formula; space group; system; method; remark; result
kappa-Al2O3; -; O vacancy, site 4a: 0.02 0.17 0.14; r²SCAN with HSE06 band edges; -; "zero-phonon line (ZPL) for electron capture at q = +1 3.61 eV; reorganization energy for electron capture by the q = +1 defect 2.40 eV; average phonon energy for electron capture in charge state +1 49 meV; lower limit of the Huang-Rhys parameter for electron capture at q = +1 49.1; classical electron capture barrier ΔE_b (initial charge +1) 0.15 eV; free-to-bound emission peak (radiative electron capture, initial q = +1) 1.21 eV"
Ti4O5; I4/m; +2% biaxial strain in the (001) plane; GGA-PBEsol; -; volume 10.1 Å3/atom
tetragonal Sr3Ca; P4/mmm, No. 123; -; r²SCAN; metallic, and in good metals electrons carry most of the heat; "ratio of bulk modulus to shear modulus 2.21; v_l 2.93 km s⁻¹; transverse speed of sound 1.56 km s⁻¹; Debye sound velocity v_D 1.74 km s⁻¹; characteristic Debye temperature Θ 138 K; lower limit of lattice thermal conductivity 0.24 W/m-K"
orthorhombic Sr2ZnBi2; Ibam, No. 72; -; r²SCAN+rVV10; -; "ratio of bulk modulus to shear modulus 1.83; v_l 3.11 km s⁻¹; transverse speed of sound 1.75 km s⁻¹; Debye sound velocity v_D 1.95 km s⁻¹; characteristic Debye temperature Θ 181 K; lower limit of lattice thermal conductivity 0.36 W/m-K"
trigonal CsAgPtF6; P312, No. 149; -; r²SCAN; -; "nearest-neighbour bond length d(Pt–F) 1.95 Å; nearest-neighbour bond length d(Ag–F) 2.46 Å; nearest-neighbour bond length d(Cs–F) 2.99 Å"
rhombohedral Sc4C2Bi; R-3m, No. 166; -; r²SCAN; -; "imaginary dielectric function ε_2 (interband only) at 0.5 eV 38; imaginary dielectric function ε_2 (interband only) at 0.75 eV 32; imaginary dielectric function ε_2 (interband only) at 1 eV 22; imaginary dielectric function ε_2 (interband only) at 1.25 eV 17; imaginary dielectric function ε_2 (interband only) at 1.5 eV 10; imaginary dielectric function ε_2 (interband only) at 2 eV 13"
monoclinic CeZr6Sn16TcO48; C2/m, No. 12; -; PBE0; -; "crystal density 6.54 g/cm^3; E_hull (compound itself excluded from the hull) 113 meV/atom"
orthorhombic NbPdPt2; Pmmn, No. 59; -; r²SCAN; -; D(E_F) with spin-orbit interaction 0.46 per eV per atom
tetragonal MgCdSn2P4; I-4, No. 82; -; HSE06 with spin–orbit coupling; -; intrinsic electron or hole concentration at 900 K 5.9e+14 per cm³
tetragonal Co5CuAl4; P4/mmm, No. 123; -; PET-OMat-S (machine-learned potential); -; "elastic tensor component C44 138.9 GPa; Hill-averaged Poisson ratio 0.261; aggregate compressional wave velocity V_P 6.748 km s⁻¹; transverse acoustic velocity v_T in polycrystalline form 3.839 km s⁻¹; elastic Debye temperature θ_D 562.5 K"
monoclinic Sn2Ge3Si7; Cm, No. 8; Al substitutional on Ge (next to 2 Ge and 2 Si), substitution level 1/9; r²SCAN; -; "calculated largest spacing between adjacent energy levels near the Fermi level 0.427 eV; calculated electronic gap between occupied and empty levels 0.000 eV"
VH2 on α-Ga2O3(0001); -; -; r²SCAN; -; interfacial energy -2.29 J m⁻²